{"formula": "Ca2MgGeN", "sg": "P4/mmm", "xc": "r²SCAN", "distance to the convex hull [meV atom⁻¹]": 79, "cohesive energy per atom [eV/atom]": 3.69, "DOS at the Fermi level [per eV per atom]": 0.36, "band-structure Sommerfeld coefficient γ_band [mJ/(mol K²)]": 4.20, "crystal density [g cm⁻³]": 3.21}
{"formula": "Fe₃AlC", "sg": "R-3m", "xc": "r²SCAN", "constant-volume heat capacity (Cv, 50 K) [J/(mol K)]": 14.5, "constant-volume heat capacity (Cv, 100 K) [J/(mol K)]": 49.0, "constant-volume heat capacity (Cv, 200 K) [J/(mol K)]": 85.0, "constant-volume heat capacity (Cv, 298 K) [J/(mol K)]": 101.0, "constant-volume heat capacity (Cv, 600 K) [J/(mol K)]": 117.0, "constant-volume heat capacity (Cv, 1000 K) [J/(mol K)]": 122.0}
{"formula": "Zn2VO4", "sg": "Imma", "xc": "harmonic phonons (r2SCAN, with PBEsol+U's Born charges)", "r2SCAN vibrational entropy at 298 K [J/(mol K)]": 137.9, "isochoric heat capacity at 298 K from r2SCAN harmonic lattice dynamics [J/(mol K)]": 136.5, "r2SCAN frequency of the highest-lying Γ phonon before the LO-TO correction [1/cm]": 692, "wavenumber of the largest imaginary mode at the r²SCAN level (written as negative, 0 if absent) [1/cm]": 0, "r2SCAN frequency of the lowest optical mode at Γ (negative values denote imaginary frequencies) [1/cm]": 86, "average phonon frequency (r2SCAN) [1/cm]": 341}
{"formula": "BiSc3Te2", "sg": "Immm", "xc": "r2SCAN+rVV10, harmonic", "ω_upper/ω_lower of the lowest phonon gap (r2SCAN, 1 if none)": 1, "zero-point energy (ZPE) calculated with r2SCAN [meV atom⁻¹]": 24.0, "r2SCAN vibrational entropy at 298 K [J/(mol K)]": 241.2}
{"formula": "C10H12Br2CuN4O2", "sg": "P-1", "xc": "r2SCAN+rVV10", "constant-volume heat capacity (Cv, 50 K) [J/(mol K)]": 90, "constant-volume heat capacity (Cv, 100 K) [J/(mol K)]": 167, "constant-volume heat capacity (Cv, 200 K) [J/(mol K)]": 251, "constant-volume heat capacity (Cv, 298 K) [J/(mol K)]": 319, "constant-volume heat capacity (Cv, 600 K) [J/(mol K)]": 493, "constant-volume heat capacity (Cv, 1000 K) [J/(mol K)]": 614}
{"formula": "Ti₂Fe₃Pt₄", "sg": "C2/m", "xc": "r²SCAN", "distance to the convex hull [meV atom⁻¹]": 76, "cohesive energy per atom [eV/atom]": 5.73, "DOS at the Fermi level [per eV per atom]": 0.60, "band-structure Sommerfeld coefficient γ_band [mJ/(mol K²)]": 12.60, "crystal density [g cm⁻³]": 13.45, "SOC-corrected formation energy [eV/atom]": -0.604}
{"formula": "ScZr₅Cu₆", "sg": "Immm", "xc": "r²SCAN", "distance to the convex hull [meV atom⁻¹]": 39, "cohesive energy per atom [eV/atom]": 4.80, "DOS at the Fermi level [per eV per atom]": 0.60, "band-structure Sommerfeld coefficient γ_band [mJ/(mol K²)]": 16.9, "crystal density [g cm⁻³]": 7.08}
{"formula": "Ti4N5", "sg": "I4/m", "xc": "r2SCAN, harmonic", "ω_upper/ω_lower of the lowest phonon gap (r2SCAN, 1 if none)": 1, "zero-point energy (ZPE) calculated with r2SCAN [meV atom⁻¹]": 75.7, "r2SCAN vibrational entropy at 298 K [J/(mol K)]": 136.8}
{"formula": "La8Au2In", "sg": "C2/m", "xc": "r²SCAN", "distance to the convex hull [meV atom⁻¹]": 97, "cohesive energy per atom [eV/atom]": 4.09, "DOS at the Fermi level [per eV per atom]": 1.06, "band-structure Sommerfeld coefficient γ_band [mJ/(mol K²)]": 27.5, "crystal density [g cm⁻³]": 7.35, "SOC-corrected formation energy [eV/atom]": -0.403}
{"formula": "FeNi₂", "sg": "Cmcm", "experiment": "FeNi2 (awaruite, Pm-3m): density 8.1 g/cm³ (natural mineral, specific gravity, minor Co, S and SiO2)", "xc": "r²SCAN", "distance to the convex hull [meV atom⁻¹]": 21, "cohesive energy per atom [eV/atom]": 4.76, "DOS at the Fermi level [per eV per atom]": 0.60, "band-structure Sommerfeld coefficient γ_band [mJ/(mol K²)]": 4.26, "crystal density [g cm⁻³]": 8.73}
{"formula": "V₃O₅F", "sg": "Pmn2₁", "xc": "r²SCAN", "distance to the convex hull [meV atom⁻¹]": 6, "cohesive energy per atom [eV/atom]": 6.00, "DOS at the Fermi level [per eV per atom]": 0.29, "band-structure Sommerfeld coefficient γ_band [mJ/(mol K²)]": 6.21, "crystal density [g cm⁻³]": 4.58}
{"formula": "a-As₃₈Ge₃₂Te₃₀", "xc": "r2SCAN+rVV10", "remark": "a learned potential made the glass", "phonon entropy at 300 K [k_B per atom]": 4.94, "ZPE [meV atom⁻¹]": 25.4}
{"formula": "CuCo₂Cr₆Se₁₂", "sg": "C2/m", "xc": "r²SCAN", "distance to the convex hull [meV atom⁻¹]": 50, "cohesive energy per atom [eV/atom]": 3.74, "DOS at the Fermi level [per eV per atom]": 0.23, "band-structure Sommerfeld coefficient γ_band [mJ/(mol K²)]": 11.1, "crystal density [g cm⁻³]": 5.97}
{"formula": "L12 Ni₃Ge", "xc": "PBEsol+DMFT", "Sommerfeld constant [mJ/(mol K²)]": 7.836}
{"formula": "SrZrGeO5", "sg": "C2/c", "xc": "r²SCAN", "S_vib at 50 K [J/(mol K)]": 14.4, "S_vib at 100 K [J/(mol K)]": 47.2, "S_vib at 200 K [J/(mol K)]": 113.6, "S_vib at 298 K [J/(mol K)]": 169.6, "S_vib at 600 K [J/(mol K)]": 288.8, "S_vib at 1000 K [J/(mol K)]": 386.4}
{"formula": "Sc₁₂Ni₅Zn", "sg": "Immm", "xc": "r²SCAN", "distance to the convex hull [meV atom⁻¹]": 13, "cohesive energy per atom [eV/atom]": 4.38, "DOS at the Fermi level [per eV per atom]": 0.90, "band-structure Sommerfeld coefficient γ_band [mJ/(mol K²)]": 38.2, "crystal density [g cm⁻³]": 4.32}